Computed values

Ta2Cr3Mn (space group R-3m); DFT (r2SCAN); formation energy relative to the convex hull 90 meV/atom; crystal binding energy relative to isolated atoms 4.89 eV atom⁻¹; electronic DOS g(E<sub>F</sub>) 0.81 per eV per atom; unrenormalized Sommerfeld coefficient γ<sub>0</sub> 11.46 mJ/(mol K²); ρ 11.6 g/cm3; ΔE<sub>f</sub> with SOC 0.040 eV atom⁻¹